First-principles data

- CrIrGa2 (No. 225): r2SCAN meta-GGA Ga 4p electron count per atom (filled states) 2.2, mean energy of the filled gallium 4p states measured from the Fermi level -4.89 eV
- Ag3Au3Sn2 (No. 12): r2SCAN meta-GGA Sn 5p electron count per atom (filled states) 2.8, mean energy of the filled tin 5p states measured from the Fermi level -3.95 eV
- Y5Rh2In (No. 140): r2SCAN meta-GGA Y 4d electron count per atom (filled states) 1.9, mean energy of the filled yttrium 4d states measured from the Fermi level -1.91 eV, Rh 4d electron count per atom (filled states) 8.4, mean energy of the filled rhodium 4d states measured from the Fermi level -2.59 eV, In 5s electron count per atom (filled states) 1.2, mean energy of the filled indium 5s states measured from the Fermi level -5.79 eV
- VOI2 (Immm): r²SCAN+U+rVV10 V 3d electron count per atom (filled states) 3.3, mean energy of the filled vanadium 3d states measured from the Fermi level -2.93 eV, O 2p electron count per atom (filled states) 4.8, mean energy of the filled oxygen 2p states measured from the Fermi level -4.31 eV, I 5p electron count per atom (filled states) 5.2, mean energy of the filled iodine 5p states measured from the Fermi level -2.59 eV
- ScMn2BC (Cmcm): r2SCAN meta-GGA Sc 3d electron count per atom (filled states) 1.8, Mn 3d electron count per atom (filled states) 5.8, mean energy of the filled manganese 3d states measured from the Fermi level -2.63 eV, B 2p electron count per atom (filled states) 2.7, mean energy of the filled boron 2p states measured from the Fermi level -3.42 eV, C 2p electron count per atom (filled states) 3.4
- Tl4TeSe (No. 11): r²SCAN+rVV10 Tl 6s electron count per atom (filled states) 1.7, normalized first moment of the occupied Tl 6s projected density of states about the VBM -5.05 eV, Tl 6p electron count per atom (filled states) 1.2, Te 5s electron count per atom (filled states) 1.7, normalized first moment of the occupied Te 5s projected density of states about the VBM -10.42 eV, Te 5p electron count per atom (filled states) 4.3
- Nb3V8Sn (No. 156): r2SCAN meta-GGA Sn 5p electron count per atom (filled states) 3.1, mean energy of the filled tin 5p states measured from the Fermi level -3.54 eV
- Ce2AuP2O (No. 2): r2SCAN meta-GGA Ce 5d electron count per atom (filled states) 1.7, normalized first moment of the occupied Ce 5d projected density of states about the VBM -3.91 eV, Ce 4f electron count per atom (filled states) 1.2, normalized first moment of the occupied Ce 4f projected density of states about the VBM -0.41 eV, Au 5d electron count per atom (filled states) 9.5, normalized first moment of the occupied Au 5d projected density of states about the VBM -5.56 eV